DFT results

InGaSe3 (space group P63/mmc); MACE-MPA-0 (machine-learned potential); volume: 25.6 Å³/atom
RbLiMoO<sub>4</sub> (space group Cc, monoclinic), F at the O position, Wyck. 4a, frac. coords. 0.24 0.21 0.57, most defect-favoring growth limit; r2SCAN with HSE06 band edges; formation energy with Fermi level in mid gap: 0.92 eV
Ca<sub>8</sub>Fe<sub>5</sub>Al<sub>3</sub>O<sub>20</sub> (space group P1, triclinic); r2SCAN+U; bulk modulus: 144 GPa
CsAg<sub>5</sub>Te<sub>3</sub> (space group P4<sub>2</sub>/mnm, tetragonal), Sr at the Ag position, 4g site at (0.18, 0.82, 0), under growth conditions most favorable to the defect; r2SCAN+rVV10 with HSE06 band edges; formation energy with Fermi level at valence band top (charge +1): 1.13 eV; formation energy with Fermi level at valence band top (charge 0): 1.64 eV
GaPSeS3 (space group P1), Mg on Ga's site; DD-RSH-CAM (remark: further charges may be stable); transition level above valence band (0/-1): 0.73 eV; transition level below conduction band (0/-1): 2.94 eV
Li<sub>5</sub>S<sub>2</sub>Cl (space group P2<sub>1</sub>/c, monoclinic); r²SCAN; mean Bader charge (Li): 0.89 e; mean Bader charge (S): -1.74 e; mean Bader charge (Cl): -0.95 e
PtSb(10-10) on monoclinic HfO<sub>2</sub>(10-1); r2SCAN+rVV10 with HSE06 band edges (remark: this method failed a lab check: a barrier's change between two metals on one substrate); electron barrier: 2.73 eV; hole barrier: 2.93 eV
CaCu<sub>2</sub>O<sub>4</sub> (space group I4<sub>1</sub>/a, tetragonal); r2SCAN's bands fitted to HSE06's (with spin-orbit coupling); band gap of the bands used, in HSE06 with spin-orbit coupling: 2.29 eV
Ga<sub>3</sub>P<sub>2</sub>Sb (space group P-4m2, tetragonal), cell parameters taken from Al<sub>3</sub>P<sub>2</sub>Sb; GGA-PBEsol; lowest optical phonon at the zone centre (negative if imaginary): 42.34 cm⁻¹
YGaO<sub>3</sub> (space group R-3c, rhombohedral), cell parameters taken from LaGaO<sub>3</sub>; HSE; calculated smallest direct gap: 5.071 eV
MoSi2-type Ti<sub>2</sub>Zn(101) slab (space group I4/mmm, tetragonal), terminated by a half layer of Zn, with Ti beneath; r²SCAN; tensile surface stress averaged over directions: 2.3 N/m
SmVO4 (space group I41/a), holes; HSE; Seebeck coefficient at 900 K (doping 1e+18 per cm³): 855 μV/K; Seebeck coefficient at 900 K (doping 1e+19 per cm³): 657 μV/K; Seebeck coefficient at 900 K (doping 1e+20 per cm³): 458 μV/K; Seebeck coefficient at 900 K (doping 1e+21 per cm³): 261 μV/K